Computed values

Task: estimate the r²SCAN result for V2CoIr (space group #123).
Answer: ρλ product along the least favorable axis 13.7 ×10⁻¹⁶ Ω m²

Q: What does r²SCAN give for BaGaAl3 (space group #107)?
A: The ρλ product along the least favorable axis is 58.0 ×10⁻¹⁶ Ω m².

Task: estimate the r²SCAN result for Y3MgAgAu2Cd2 (space group #38).
Answer: ρλ product along the least favorable axis 23.7 ×10⁻¹⁶ Ω m²

Q: What does r²SCAN give for Th6AsP2S3 (space group #12)?
A: The ρλ product along the least favorable axis is 15.9 ×10⁻¹⁶ Ω m².

Task: estimate the r²SCAN result for La5Ag2Ga2 (space group #64).
Answer: ρλ product along the least favorable axis 34.2 ×10⁻¹⁶ Ω m²

Task: estimate the r²SCAN result for CaAgSi2 (space group #63).
Answer: ρλ product along the least favorable axis 35.7 ×10⁻¹⁶ Ω m²

Task: estimate the r²SCAN result for Nb3VW4 (space group P4/mmm).
Answer: ρλ product along the least favorable axis 9.20 ×10⁻¹⁶ Ω m²

Task: estimate the r2SCAN+rVV10 result for Cs3GaTe4 (space group #44).
Answer: ρλ product along the least favorable axis 592 ×10⁻¹⁶ Ω m²

Q: What does r²SCAN give for Y2AuGa2 (space group C2/m)?
A: The ρλ product along the least favorable axis is 46.7 ×10⁻¹⁶ Ω m².

Q: What does r²SCAN give for CoNiPt (space group #11)?
A: The ρλ product along the least favorable axis is 12.5 ×10⁻¹⁶ Ω m² and the current spin polarization is 52 %.

Task: estimate the r2SCAN+rVV10 result for KIrP (space group #129).
Answer: ρλ product along the least favorable axis 251 ×10⁻¹⁶ Ω m²

Task: estimate the r²SCAN result for CaIn2Ge (space group #123).
Answer: ρλ product along the least favorable axis 10.4 ×10⁻¹⁶ Ω m²

Task: estimate the r²SCAN result for Re3N (space group #187).
Answer: ρλ product along the least favorable axis 10.4 ×10⁻¹⁶ Ω m²

Q: What does r²SCAN give for CaLa2Ni9 (space group R3m)?
A: The ρλ product along the least favorable axis is 25.5 ×10⁻¹⁶ Ω m² and the current spin polarization is 2 %.

Task: estimate the r²SCAN result for Ca2Cu3 (space group Immm).
Answer: ρλ product along the least favorable axis 18.8 ×10⁻¹⁶ Ω m²

Q: What does r²SCAN give for La2Ir2Ga (space group #15)?
A: The ρλ product along the least favorable axis is 37.0 ×10⁻¹⁶ Ω m².

Task: estimate the r²SCAN result for Y2MnAg (space group #123).
Answer: ρλ product along the least favorable axis 14.5 ×10⁻¹⁶ Ω m² and current spin polarization 43 %

Task: estimate the r²SCAN result for CaSc4S6 (space group Cmcm).
Answer: ρλ product along the least favorable axis 276 ×10⁻¹⁶ Ω m²

Task: estimate the r²SCAN result for Y2Co2Al (space group #15).
Answer: ρλ product along the least favorable axis 42.8 ×10⁻¹⁶ Ω m²

Task: estimate the r²SCAN result for Ba7Pd2In2 (space group Cmmm).
Answer: ρλ product along the least favorable axis 45.7 ×10⁻¹⁶ Ω m²

Q: What does r²SCAN give for Ti4Co3Ir (space group R-3m)?
A: The ρλ product along the least favorable axis is 14.0 ×10⁻¹⁶ Ω m² and the current spin polarization is 28 %.

Task: estimate the r²SCAN result for Y2ZrRh2 (space group #71).
Answer: ρλ product along the least favorable axis 28.7 ×10⁻¹⁶ Ω m²

Q: What does r²SCAN give for MnPd2Zn (space group I4/mmm)?
A: The ρλ product along the least favorable axis is 28.5 ×10⁻¹⁶ Ω m².

Q: What does r²SCAN give for GaZrS (space group #129)?
A: The ρλ product along the least favorable axis is 138 ×10⁻¹⁶ Ω m².